DFT results

hexagonal Ga2S3 (P61) by DFT (r2SCAN) => mean longitudinal polar phonon 33 meV
PbFCl-type lead fluoroiodide by r2SCAN+rVV10 and r2SCAN => mean longitudinal polar phonon 21 meV
In₂Sn₂O₇ (Fd3̄m, cubic) by DFT (r2SCAN) => mean longitudinal polar phonon 49 meV
Sn₃PS₄F₃ (R3, rhombohedral) by DFT (r2SCAN) => mean longitudinal polar phonon 29 meV
Li₈PtO₆ (R3̄, rhombohedral) by DFT (r2SCAN) => mean longitudinal polar phonon 77 meV
Zn3V2TeO10 (P21/c) by DFT (r2SCAN) => mean longitudinal polar phonon 51 meV
YScTeO₆ (P3̄1c, trigonal) by DFT (r2SCAN) => mean longitudinal polar phonon 69 meV
Sr₂CaBiN (P4/mmm, tetragonal) by r2SCAN+rVV10 and r2SCAN => mean longitudinal polar phonon 32 meV